DFT results

According to r2SCAN meta-GGA, Zn₄Ag₈Ca (I4/mmm, tetragonal) has a spectral width of the indefinite-permittivity range of 0.00 eV and an absorptive part ε2 of the interband dielectric function averaged from 800 to 2500 nm of 40.
At the r2SCAN meta-GGA level, AgRh₄Mg₅ (P4/mmm, tetragonal) shows a spectral width of the indefinite-permittivity range of 0.00 eV and an absorptive part ε2 of the interband dielectric function averaged from 800 to 2500 nm of 30.
According to r2SCAN meta-GGA, AuAg₂Sb (P4/mmm, tetragonal) has a spectral width of the indefinite-permittivity range of 0.00 eV and an absorptive part ε2 of the interband dielectric function averaged from 800 to 2500 nm of 15.
At the r2SCAN meta-GGA level, ScFeCoB2 (I-4m2) shows a spectral width of the indefinite-permittivity range of 0.00 eV and an absorptive part ε2 of the interband dielectric function averaged from 800 to 2500 nm of 37.
According to r2SCAN meta-GGA, Ni₂Zr₂Ge (C2/c, monoclinic) has a spectral width of the indefinite-permittivity range of 0.00 eV and an absorptive part ε2 of the interband dielectric function averaged from 800 to 2500 nm of 45.
According to r2SCAN meta-GGA, Mg2Cu4Ga3 (Cmce) has a spectral width of the indefinite-permittivity range of 0.00 eV and an absorptive part ε2 of the interband dielectric function averaged from 800 to 2500 nm of 49.
At the r2SCAN meta-GGA level, Ga₂Co₅Mn (I4/mmm, tetragonal) shows a spectral width of the indefinite-permittivity range of 0.00 eV and an absorptive part ε2 of the interband dielectric function averaged from 800 to 2500 nm of 34.
At the r2SCAN meta-GGA level, ZnPtY₂ (Amm2, orthorhombic) shows a spectral width of the indefinite-permittivity range of 0.00 eV and an absorptive part ε2 of the interband dielectric function averaged from 800 to 2500 nm of 44.
At the r2SCAN meta-GGA level, Al₁₂PdSc₃ (P4/mmm, tetragonal) shows a spectral width of the indefinite-permittivity range of 0.00 eV and an absorptive part ε2 of the interband dielectric function averaged from 800 to 2500 nm of 41.
According to r2SCAN meta-GGA, Ga₄CuNi₅ (P4/mmm, tetragonal) has a spectral width of the indefinite-permittivity range of 0.00 eV and an absorptive part ε2 of the interband dielectric function averaged from 800 to 2500 nm of 20.
According to r2SCAN meta-GGA, Pd3ZnSb (P21/m) has a spectral width of the indefinite-permittivity range of 0.00 eV and an absorptive part ε2 of the interband dielectric function averaged from 800 to 2500 nm of 27.
At the r2SCAN meta-GGA level, Al₄Ni₅Zr (P4/mmm, tetragonal) shows a spectral width of the indefinite-permittivity range of 0.00 eV and an absorptive part ε2 of the interband dielectric function averaged from 800 to 2500 nm of 18.